First-principles data

With r²SCAN with spin–orbit coupling, we obtain for electrons in Ba<sub>4</sub>Zr<sub>3</sub>TiO<sub>12</sub> (space group I4mm) a highest power factor over relaxation time (with a coefficient of at least 100 microvolt per K, 300 K) of 16 ×10¹⁰ W/(m K² s).